| Crystal | Symmetry | Case | Functional | Remark | Result |
|---|---|---|---|---|---|
| ordered In0.2Al0.8Sb0.8As0.2 | I-4, No. 82 | - | r2SCAN meta-GGA | - | bulk elastic modulus 57 GPa |
| Cs4PaU3O12 | Im-3m, No. 229 | - | r2SCAN+U | - | average electron effective mass 2.30 m_0 |
| ordered Hf0.75Zr0.25S2 | R-3m, No. 166 | - | r2SCAN+rVV10 | - | E_hull 8 meV atom⁻¹; cohesion energy 6.02 eV per atom; mass density 5.31 g/cm³; formation energy E_f calculated with spin–orbit coupling (SOC) -1.794 eV per atom |
| ordered In0.5Al0.5P0.5Sb0.5 | R3m, No. 160 | -1.2% isotropic strain within the (0001) plane | DFT (PBEsol) | - | wavenumber of the lowest-lying optical phonon at the Brillouin zone centre (negative if imaginary) 47.37 cm-1 |
| EuNpP2 | R-3m | - | r2SCAN meta-GGA | - | ħω_p (intraband, unscreened) 1.81 eV; solar absorptance at zero transmittance 65 %; luminous transmittance of a 10 nm thick film 46 % |
| CoFe3N4 | Amm2, No. 38 | - | PBEsol+DMFT | - | maximum dynamically screened moment of a d shell in the paramagnetic state 0.291 μ_B; max. instantaneous d moment 1.855 μ_B; quasiparticle mass renormalisation 1.413 |
| Sc4ZrO | C2/c | - | r2SCAN meta-GGA | - | V/N 20.0 A^3/atom |
| ScVSbO6 | C2/c, No. 15 | - | r2SCAN+U | - | Sc 3d orbital occupancy per atom 1.1; VBM-referenced center of mass of the occupied Sc 3d partial DOS -3.97 eV; V 3d orbital occupancy per atom 2.9; VBM-referenced center of mass of the occupied V 3d partial DOS -3.44 eV; Sb 5s orbital occupancy per atom 0.7; VBM-referenced center of mass of the occupied Sb 5s partial DOS -8.86 eV |
| rhombohedral La4Ti3O12(10-14) with a cubic PrMg(100) overlayer, lattice match 2 | - | - | r2SCAN+rVV10 | this method failed a lab check: work of separation | work of separation W_sep 1.58 J/m² |
| a-Si40N40O20 | - | As_Si defect, ⟨…⟩ over sites | r2SCAN meta-GGA | the same calculation in HSE06 failed its lab check in oxides; a learned potential made the glass | ε(+/0) − E_v 0.82 eV; acceptor ionization energy (0/-) 0.85 eV; ε(+/-) − E_v 0.83 eV |
| cubic RuSe2 | - | - | r2SCAN meta-GGA | - | frequency of the most intense Raman mode 224 cm-1; Raman peak area percent (strongest line) 74; Raman efficiency of the strongest peak 21000 ×10⁻⁹ per cm per sr; total Raman efficiency S_tot 28000 ×10⁻⁹ per cm per sr; ⟨ε_∞⟩ 16.37 |
| ordered Hf0.5Ti0.5O2 | P-1, No. 2 | T = 600 K | r2SCAN meta-GGA | - | frequency below which phonons contribute 50% of κ_L 72 cm-1; frequency below which phonons contribute 90% of κ_L 391 cm-1 |